Calculations on barium strontium tin oxide (BaSr₃Sn₄O₁₂) [Pm, monoclinic] with r2SCAN with spin–orbit coupling yield a valence-band spin splitting of 0.00 meV and a CB spin splitting of 0.00 meV. With r2SCAN+rVV10, we obtain for germanium-tellurium-selenium glass (44 at.% Ge, 28 at.% Te and 28 at.% Se) (remark: a learned potential made the glass) a density d of 5.12 g cm⁻³. Calculations on Au₂HgGeTe₄ [I4̄2m, tetragonal] (+1% uniaxial strain parallel to [100]) with DFT-PBEsol yield a lowest zone-center optical phonon frequency (negative if imaginary) of 18.55 cm⁻¹. Calculations on Ag2Zn [I4/mmm] with DFT-r2SCAN yield a density of states at the Fermi level of 0.25 per eV per atom. Calculations on gallium sulfide (Ga₇S₁₀) [R32, rhombohedral] with DFT-r2SCAN yield an average QTAIM charge of Ga of 1.25 e and an average QTAIM charge of S of -0.88 e. Calculations on La5Ga2 [C2/c] with DFT-r2SCAN yield a magnetization of 0.064 T and a DOS spin polarization at EF of 22 %. With r2SCAN+rVV10, we obtain for the WS₂/SnSe vdW heterojunction an interlayer binding energy per unit area of 20.09 meV Å⁻², an interlayer distance of 3.336 Å and an interface dipole of 0.062 eV. With DFT-r2SCAN, we obtain for intermetallic Hf₂Co₃Ni [R3̄m, rhombohedral] a shortest Co–Co distance of 2.40 Å, a distance between the nearest cobalt and nickel atoms of 2.48 Å and a distance between the nearest hafnium and cobalt atoms of 2.82 Å. With DFT-r2SCAN, we obtain for yttrium iron rhodium germanide (YFeRhGe₂) [I4̄m2, tetragonal] a density of states at the Fermi level of 0.36 per eV per atom. With DFT-r2SCAN, we obtain for the (0001) surface of calcite CaCO3 [R-3c] (ending in half a plane of Ca over CO3, from the bulk band edges) a surface electron affinity (EA) of 0.03 eV. Calculations on intermetallic Ti₆Rh₅Pt [Immm, orthorhombic] with DFT-r2SCAN yield a ρ_calc of 9.29 g cm⁻³. Calculations on the (110) surface of chalcopyrite AgAlS2 [I-42d] with DFT-r2SCAN yield an E_surf of 0.57 J/m^2.